Computed values

TiFe4Be8 (space group I4/mmm)
functional: DFT (r2SCAN)
calculated density: 4.60 g/cc
formation energy ΔE_cp relative to the most competing phases: 80 meV/atom
cohesive energy E_c: 4.30 eV per atom
total DOS at the Fermi energy: 0.34 per eV per atom

monoclinic ordered SnTe0.5S1.5 (space group C2/m), antimony at the tin position, 4g (0, 0.25, 0)
functional: r2SCAN+rVV10 with HSE06 band edges
photoluminescence linewidth at 300 K for recombination of a valence-band hole with the defect in charge state -1: 0.22 eV

WMnCrAl (space group F-43m)
functional: hybrid DFT (HSE06)
remark: doubtful
formation enthalpy: 0.15 eV per atom

hexagonal Ca3PtAl3Si2 (space group P-62m)
functional: DFT (r2SCAN)
Ca 3d contribution to N(E_F) in states per eV per Ca atom: 0.28
Pt 5d contribution to N(E_F) in states per eV per Pt atom: 0.10
Al 3p contribution to N(E_F) in states per eV per Al atom: 0.33
Si 3p contribution to N(E_F) in states per eV per Si atom: 0.37

Pt(001) bonded to V2O5(001) (shcherbinaite structure)
functional: r2SCAN+rVV10
remark: this method failed a lab check: a work of adhesion's change between two substrates
interfacial work of separation: 0.70 J/m^2
metal–substrate work of adhesion W_a (not exceeding 2σ_metal): 0.70 J/m^2
θ_c: 136 degrees

trigonal PbGe5O12 (space group P-31m)
functional: hybrid DFT (HSE06)
calculated energy gap including spin-orbit interaction: 2.14 eV

Al5C3N (space group P63mc), +2% biaxial strain in the (0001) plane, other dimensions held
functional: DFT-PBEsol
lowest zone-center optical phonon frequency (negative if imaginary): 79.99 cm-1
one-third of the trace of the high-frequency dielectric tensor: 7.443
zero-frequency electronic refractive index (directional average): 2.728

rhombohedral K4La3PuO8 (space group R-3m)
functional: DFT (r2SCAN)
net magnetic moment μ: 0.31 μ_B/atom